First-principles data

[r²SCAN+rVV10] orthorhombic ditungsten carbide (010)/orthorhombic Y₃GaO₆ (110) interface: shortest distance across = 1.98 Å, interface dipole = 2.39 eV
[r²SCAN+rVV10] R-3m PdCoO2(0001) on Cmc21 Al4CO4(110): shortest distance across = 1.80 Å, interface dipole = 2.26 eV